Simulation summary

r2SCAN+rVV10 run on intermetallic Hf3ZrHg5 in I4mm finished: unit cell volume = 370.3 Å³, number of atoms in the cell = 18